Calculations on SiNH6F (space group R3m) with r²SCAN+D3(BJ) (remark: doubtful: two programs disagree under rev-vdW-DF2) yield a conventional cell volume (hexagonal axes) of 262.6 Å³ and a number of formula units Z of 3.
With r²SCAN+rVV10, we obtain for AlSbSe3 (space group Cmc21) a unit-cell volume (Z = 4) of 551.4 Å³.
Calculations on BeLa (space group Pm-3m, No. 221) with DFT-PBEsol yield a unit cell volume of 44.84 Å³ and a number of atoms in the cell of 2.
With DFT-PBEsol, we obtain for Ga5As2Sb3 (space group I-4m2, No. 119) a unit cell volume of 522.3 Å³ and a number of formula units Z of 2.
With r²SCAN+rVV10, we obtain for PbHg2SSe2 (space group P-3m1) a conventional cell volume (6 atoms) of 143.7 Å³ and a volume per atom of 23.95 Å³.
Calculations on Ga2SrAs2 (space group R-3m, No. 166) with DFT-PBE yield a unit cell volume (hexagonal axes, Z = 3) of 378.4 Å³ and a volume per atom of 25.23 Å³.
Calculations on CrB-type PbBa with AM05 yield a volume of the unit cell (8 atoms) of 324.6 Å³ and a volume per atom of 40.58 Å³.
Calculations on wurtzite zinc sulphide (space group P63mc, No. 186) with PBE+D3(BJ) yield a unit cell volume of 78.25 Å³ and a number of atoms in the cell of 4.
Calculations on BaGeF (space group R-3m, No. 166) with SevenNet-l3i5 (machine-learned potential) yield a volume of the unit cell (hexagonal axes) of 458.4 Å³ and a number of atoms in the cell of 18.
Calculations on UNaK2Cl6 (space group Fm-3m, No. 225) with DFT-PBEsol yield a unit-cell volume of 1239 Å³ and a number of atoms in the cell of 40.
Calculations on Zn4P6N12O (space group I-43m, No. 217) with DFT-PBEsol yield a unit cell volume (Z = 2) of 516.5 Å³.
With SCAN+rVV10, we obtain for LaAg2Ga2 (space group I4/mmm) a conventional cell volume (Z = 2) of 205.2 Å³ and a volume per atom of 20.52 Å³.
Calculations on B20 iron germanide with vdW-DF-cx yield a volume of the conventional unit cell of 97.68 Å³ and a number of atoms in the cell of 8.
Calculations on fergusonite ytterbium tantalate (space group C2/c, No. 15) with DFT-r2SCAN yield a unit-cell volume of 284.9 Å³ and a number of atoms in the cell of 24.
With MS-B86bl, we obtain for Y2GaAl (space group Fm-3m) a cell volume of 373.9 Å³ and a number of atoms in the cell of 16.
Calculations on ScMnCo (space group Imma) with PET-OMat-S (machine-learned potential) (remark: not the ground state) yield a cell volume of 165.6 Å³ and a number of atoms in the cell of 12.
Calculations on SeS3I (space group P-1) with r²SCAN+rVV10 yield a unit cell volume of 626.0 Å³, a number of atoms in the cell of 20 and a volume per atom of 31.30 Å³.
With DFT-r2SCAN, we obtain for MoTbO4Cl (space group C2/m, No. 12) a unit cell volume (Z = 4) of 486.9 Å³.
With PET-MAD-S 1.6 (machine-learned potential), we obtain for In3Cu (space group P63/mmc, No. 194) a cell volume (8 atoms) of 180.1 Å³.
Calculations on Al6Te7Se (space group Pm, No. 6) with r²SCAN+D3(BJ) yield a unit cell volume of 371.1 Å³ and a number of formula units Z of 1.
Calculations on CaScAl6 (space group P4/mmm) with PET-OMat-S (machine-learned potential) yield a unit cell volume of 148.3 Å³, a number of formula units Z of 1 and a volume per atom of 18.53 Å³.
Calculations on Pt3La (space group Pm-3m, No. 221) with DFT-r2SCAN yield a cell volume (4 atoms) of 74.84 Å³.
With DFT-PBEsol, we obtain for CdHg2ZnS4 (space group C2) a cell volume V of 377.3 Å³ and a number of formula units Z of 2.
Calculations on SbSe3 (space group P21, No. 4) with r²SCAN+rVV10 yield a unit cell volume (16 atoms) of 460.0 Å³.
With DFT-r2SCAN, we obtain for SnIr4SrP2 (space group P4/mmm, No. 123) a unit-cell volume (8 atoms) of 147.9 Å³.
Calculations on stannous bromide (SnBr2) (space group P42/mnm, No. 136) with r²SCAN+rVV10 yield a cell volume V (6 atoms) of 215.2 Å³.
Calculations on Zn4Ir3Os5WTa3 (space group R3m, No. 160) with DFT-r2SCAN yield a volume of the unit cell (hexagonal axes) of 705.6 Å³ and a number of atoms in the cell of 48.
Calculations on CoTiCa2O6 (space group P4/mmm, No. 123) with PET-OMat-S (machine-learned potential) yield a unit cell volume (10 atoms) of 110.6 Å³.
Calculations on Mo4Ti (space group R-3m, No. 166) with DFT-PBEsol yield a unit-cell volume (hexagonal axes, 15 atoms) of 236.4 Å³.
With rVV10, we obtain for carbon disulphide (CS2) (space group Cmce, No. 64) a unit cell volume of 297.3 Å³ and a number of atoms in the cell of 12.
Calculations on Ag4TiSc (space group P4/mmm, No. 123) with DFT-PBEsol yield a cell volume V of 103.0 Å³, a number of atoms in the cell of 6 and a volume per atom of 17.17 Å³.
With DFT-r2SCAN, we obtain for Y2Ni2Al (space group C2/c) a unit cell volume (20 atoms) of 374.2 Å³.